Calculated properties

According to r²SCAN+rVV10 shifted to the HSE06 gap, Ag3Ga3SiSe8 in P-4 has a computed absorption onset relative to the band gap of 0.14 eV, an E_onset (direct absorption, α = 10/μm) of 2.95 eV, a direct contribution to the absorption coefficient at 589 nm of 0.22 per μm and a photovoltaic efficiency limit of a 0.5 μm film from direct optical transitions of 17.6 %. At the r²SCAN shifted to the HSE06 gap level, Ag5VO4F2 in Amm2 shows a computed absorption onset relative to the band gap of 0.86 eV, an E_onset (direct absorption, α = 10/μm) of 3.29 eV, a direct contribution to the absorption coefficient at 589 nm of 0.00 per μm and a photovoltaic efficiency limit of a 0.5 μm film from direct optical transitions of 4.9 %. According to r²SCAN+rVV10 shifted to the HSE06 gap, Ba2GaTiS5 in Cmc2_1 has a computed absorption onset relative to the band gap of 0.45 eV, an E_onset (direct absorption, α = 10/μm) of 4.02 eV, a direct contribution to the absorption coefficient at 589 nm of 0.00 per μm and a photovoltaic efficiency limit of a 0.5 μm film from direct optical transitions of 10.6 %. According to r²SCAN+rVV10 shifted to the HSE06 gap, HgGeS in P3m1 has a computed absorption onset relative to the band gap of 0.71 eV, an E_onset (direct absorption, α = 10/μm) of 1.80 eV, a direct contribution to the absorption coefficient at 589 nm of 39 per μm and a photovoltaic efficiency limit of a 0.5 μm film from direct optical transitions of 14.3 %. At the r²SCAN shifted to the HSE06 gap level, perovskite CaZrS3 in Pnma shows a computed absorption onset relative to the band gap of 0.14 eV, an E_onset (direct absorption, α = 10/μm) of 2.37 eV, a direct contribution to the absorption coefficient at 589 nm of 0.52 per μm and a photovoltaic efficiency limit of a 0.5 μm film from direct optical transitions of 18.8 %. According to r²SCAN+rVV10 shifted to the HSE06 gap, Li3NpPu2Te6 in C2/m has a computed absorption onset relative to the band gap of 0.74 eV, an E_onset (direct absorption, α = 10/μm) of 1.94 eV, a direct contribution to the absorption coefficient at 589 nm of 17 per μm and a photovoltaic efficiency limit of a 0.5 μm film from direct optical transitions of 14.7 %. According to r²SCAN shifted to the HSE06 gap, CuIrS2 in C2/m has a computed absorption onset relative to the band gap of 0.44 eV, an E_onset (direct absorption, α = 10/μm) of 1.78 eV, a direct contribution to the absorption coefficient at 589 nm of 26 per μm and a photovoltaic efficiency limit of a 0.5 μm film from direct optical transitions of 19.5 %. At the r²SCAN shifted to the HSE06 gap level, Sr2Ag2NiO2Se2 in I4/mmm shows a computed absorption onset relative to the band gap of 0.10 eV, an E_onset (direct absorption, α = 10/μm) of 2.52 eV, a direct contribution to the absorption coefficient at 589 nm of 3.1 per μm and a photovoltaic efficiency limit of a 0.5 μm film from direct optical transitions of 24.7 %. At the r²SCAN+U+rVV10 shifted to the HSE06 gap level, TlSnVBr6 in P312 shows a computed absorption onset relative to the band gap of 0.10 eV, an E_onset (direct absorption, α = 10/μm) of 1.04 eV, a direct contribution to the absorption coefficient at 589 nm of 1.0 per μm and a photovoltaic efficiency limit of a 0.5 μm film from direct optical transitions of 19.2 %. At the r²SCAN+rVV10 shifted to the HSE06 gap level, BaTeSe3 in Pnma shows a computed absorption onset relative to the band gap of 0.41 eV, an E_onset (direct absorption, α = 10/μm) of 2.48 eV, a direct contribution to the absorption coefficient at 589 nm of 0.14 per μm and a photovoltaic efficiency limit of a 0.5 μm film from direct optical transitions of 14.3 %. At the r²SCAN+rVV10 shifted to the HSE06 gap level, K4Cu2SbAs in Amm2 shows a computed absorption onset relative to the band gap of 0.50 eV, an E_onset (direct absorption, α = 10/μm) of 2.62 eV, a direct contribution to the absorption coefficient at 589 nm of 0.55 per μm and a photovoltaic efficiency limit of a 0.5 μm film from direct optical transitions of 15.8 %. According to r²SCAN+rVV10 shifted to the HSE06 gap, Na2TcI6 in R-3 has a computed absorption onset relative to the band gap of 0.11 eV, an E_onset (direct absorption, α = 10/μm) of 2.17 eV, a direct contribution to the absorption coefficient at 589 nm of 3.8 per μm and a photovoltaic efficiency limit of a 0.5 μm film from direct optical transitions of 22.6 %.